Simulation summary

- YCuGa2 (Cmcm): DFT (r2SCAN) bulk modulus K 95 GPa
- CuCr4GeS8 (F-43m, No. 216): DFT (r2SCAN) bulk modulus K 85 GPa
- Hf (Cmcm, No. 63): DFT (r2SCAN) bulk modulus K 108 GPa; vs experiment: Hf (hexagonal, P63/mmc): bulk modulus 110 GPa
- CaCr2Se4 (P2/m, No. 10): DFT (r2SCAN) bulk modulus K 55 GPa
- Hf5ZnB8 (Pmma): DFT (r2SCAN) bulk modulus K 214 GPa
- LiInSiTeSe3 (P1): r²SCAN+rVV10 bulk modulus K 30 GPa
- W2O3 (R-3c, No. 167): DFT (r2SCAN) bulk modulus K 317 GPa
- Zn2GeSiAs4 (I-4, No. 82): DFT (r2SCAN) bulk modulus K 73 GPa
- Cu3TaTe4 (P-43m, No. 215): DFT (r2SCAN) bulk modulus K 34 GPa
- C17H18O2 (P21, No. 4): r²SCAN+rVV10 bulk modulus K 12 GPa
- Cs2CaZn2Se4 (C2/m, No. 12): PET-OMAD-S+D3(BJ) (machine-learned potential) bulk modulus K 33 GPa
- Tl2Cr2O7 (P-1): DFT (r2SCAN) bulk modulus K 22 GPa
- Be4Sb2SiTe3 (I-4m2): DFT (r2SCAN) bulk modulus K 60 GPa
- V4BP3 (P63/mmc, No. 194): DFT (r2SCAN) bulk modulus K 193 GPa
- PdAu2Sb6 (P-31m, No. 162): r²SCAN+rVV10 bulk modulus K 83 GPa
- Ba2MgP2 (Cmc21, No. 36): r²SCAN+rVV10 bulk modulus K 42 GPa
- Ta2V3Fe (R-3m, No. 166): DFT (r2SCAN) bulk modulus K 208 GPa
- Th2Cu2Tl (Cmmm, No. 65): DFT (r2SCAN) bulk modulus K 83 GPa
- YPd4Ga2Al (R-3m): DFT (r2SCAN) bulk modulus K 121 GPa
- Ti4TaGe3 (I4/mcm): DFT (r2SCAN) bulk modulus K 151 GPa
- CuSbSe (Pnma, No. 62): DFT (r2SCAN) bulk modulus K 58 GPa
- Sc2TiGa9 (P4/mmm, No. 123): DFT (r2SCAN) bulk modulus K 89 GPa
- NaMg2Cd2P3 (R-3m): DFT-PBEsol bulk modulus K 45 GPa
- Cs3WO3F3 (R3): PET-OMat-S (machine-learned potential) bulk modulus K 27 GPa